Simulation summary

Task: estimate the r²SCAN result for GeZr2O6 (Cm, #8).
Answer: unit cell volume 224.9 Å³ and number of formula units Z 2

Q: What does PBEsol give for alpha′-Ag3In?
A: The cell volume is 70.86 Å³ and the number of formula units Z is 1.

Task: estimate the PET-OMat-S (machine-learned potential) result for Li4GeSiSe6 (Cm, #8).
Answer: volume of the unit cell 577.2 Å³, number of formula units Z 2 and volume per atom 24.05 Å³

Q: What does PBE+D3(BJ) give for InGaSSe (R3m, #160)?
A: The cell volume (hexagonal axes) is 302.4 Å³ and the number of formula units Z is 3.